Computed values

Calculations on N3Cl (Cmc21) with r2SCAN+D4 yield a field gradient Vzz at Cl of 54.66 10²¹ V/m², an asymmetry η of the gradient at Cl of 0.02, a quadrupole resonance frequency of ³⁵Cl of 54.00 MHz and a quadrupole coupling of ³⁵Cl of 107.99 MHz.